First-principles data

Calculations on diffusion of interstitial copper in rutile GeO$_{2}$ (2+ charge state, unpaired electrons: 1) with r²SCAN (remark: this method missed its lab check) yield a migration barrier along [0 0 1] of 0.40 eV.
With TASK, we obtain for pyrite-type PbO$_{2}$ (Pa$\bar{3}$) a computed gap between the highest occupied and lowest unoccupied levels of 0.000 eV.
With r2SCAN with HSE06 band edges, we obtain for the point defect Al$_{Si}$ in Cu$_{2}$MgSiSe$_{2}$S$_{2}$ (Fmm2) (in the growth that favours it most) a formation energy with the Fermi level at midgap of -0.03 eV.
Calculations on a film of AuCu on β-Ga$_{2}$O$_{3}$(100) with r²SCAN yield an interfacial energy γ of 1.36 J m-2.
With r2SCAN+SOC, we obtain for SrLa$_{3}$MgAlO$_{8}$ (Amm2) a bandgap (r2SCAN, SOC included) of 3.19 eV.
With r²SCAN, we obtain for Be$_{3}$Co on amorphous HfO$_{2}$ (remark: a learned potential made the glass) a Φ$_{m}$ of the separated electrode of 4.031 eV and a work of separation with slabs frozen at the interface geometry of 3.239 J m-2.
Calculations on Hf$_{5}$MnSn$_{3}$ (P6$_{3}$/mcm) with r²SCAN yield an average volume per atom of 20 Å3/atom.
With r2SCAN+U shifted to the HSE06 gap, we obtain for CaYFe2O6 (Pmn21) a refractive index n (λ → ∞) of 2.71, an ε$_{inf}$ of 7.34, a refractive index at 589 nm of 2.24, a Δn (long-wavelength limit) of 0.724, a 589 nm birefringence of 1.191 and a threshold energy for direct absorption of 1 per micrometer of 1.43 eV.
With HSE, we obtain for NaPrTiO$_{4}$(101) surface (P4/nmm) (terminated by O over Pr, from the bulk band edges) (remark: 4f levels left out) a valence band maximum below the vacuum level of 5.9 eV.
Calculations on Y$_{3}$ScAl$_{4}$(001) surface (P4/mmm) (terminated by Al over Y, Al, Y, Al and Sc and, on the other side, terminated by Y over Al and Sc) with r²SCAN yield a surface energy averaged over both terminations of 1.46 J m-2 and an average tensile surface stress (τ$_{11}$ + τ$_{22}$)/2 of 0.7 N/m.
With HSE12s, we obtain for Hf$_{4}$Si$_{2}$AsPTe$_{4}$ (I$\bar{4}$2m) a density of states within about 0.4 eV of the Fermi energy of 0.199 states/eV per atom.
With r²SCAN, we obtain for LaCu$_{5}$Ga$_{7}$ (Imm2) a ρ × λ (worst axis) of 17.9 ×10⁻¹⁶ Ω m².
Calculations on RbKCdS$_{2}$ (I$\bar{4}$m2) with HSE yield a density of 3.178 g/cm³, a mean distance to the closest neighbouring atom of 3.021 Å, an a-axis length of 4.678 Å, a unit cell dimension c of 14.38 Å and a K-site bond length averaged over the 4 nearest neighbours of 2.803 Å.
Calculations on a neutral Ge-on-Mn antisite in CaCoMnGe2 (I-4m2) (25-atom cell) with PBEsol+DMFT yield a highest long-lived on-site d-electron moment in the paramagnetic (PM) phase of 2.733 μB and a maximum equal-time d-shell moment of 3.103 μB.
With r²SCAN, we obtain for hexagonal ZrO (P$\bar{6}$2m) a √⟨u²⟩ per Cartesian component for Zr at 0 K of 0.031 Å and a √⟨u²⟩ per Cartesian component for O at 0 K of 0.051 Å.
With HSE06 with r2SCAN's spin-orbit shift, we obtain for the 2D heterostructure MoSTe/PtSTe a computed E$_{g}$(bottom layer) of 1.23 eV and a computed E$_{g}$(top layer) of 1.49 eV.